formula; symmetry; functional; Debye temperature ΘD from the average sound velocity [K]
Ge3N8Sn3; Imm2; SevenNet-l3i5+D3(BJ) (machine-learned potential); 539.0